## Zn4S2SeTe (P-4m2)
AM05 results
volume: 22.7 Å³ per atom

## Y2WO6 (P2/c), neutral Y vacancy, site 4g at 0.3 0.31 0.92, Y-rich
DFT (r2SCAN) results
unrelaxed formation energy: 15.97 eV
change of net moment: 1 μB